Simulation summary

[PET-OMAD-S (machine-learned potential)] Al1 N1 P1 Sb1 (P3m1): unit cell volume (8 atoms) = 151.8 Å³
[GGA-PBEsol] Sr2GaNbO6 (I4/m): unit cell volume = 243.6 Å³, number of atoms in the cell = 20
[MACE-MPA-0 (machine-learned potential)] Co5 Ge2 Ni2 Si2 (P3m1): unit cell volume (11 atoms) = 130.3 Å³
[r²SCAN] Al2 Hf1 Zn1 (P3₁21): unit cell volume (12 atoms) = 196.3 Å³
[r2SCAN+rVV10] Bi1 Lu1 Se2 (R-3m): unit cell volume (hexagonal axes, 12 atoms) = 351.1 Å³
[GGA-PBEsol] Al1 C1 Hf2 (R3m): unit cell volume (hexagonal axes, 12 atoms) = 195.4 Å³
[GGA-PBEsol] CoAg2Cu (P2/m): unit cell volume = 55.72 Å³, number of atoms in the cell = 4
[DFT-LDA] Ge1 O4 Sn1 (I4₁md): unit cell volume = 249.9 Å³, number of formula units Z = 4, volume per atom = 10.41 Å³
[r²SCAN] As2 Mn2 Pb1 (I4/mmm): unit cell volume = 216.1 Å³, number of formula units Z = 2
[GGA-PBEsol] O1 Pb1 Sn3 (Cmcm): unit cell volume (20 atoms) = 459.2 Å³
[r2SCAN+SOC] Hg4 S1 Se2 Te1 (R3m): unit cell volume (hexagonal axes, 24 atoms) = 713.7 Å³
[r²SCAN] Co4 Mn4 N16 P1 Si7 (P1): unit cell volume = 331.8 Å³, number of atoms in the cell = 32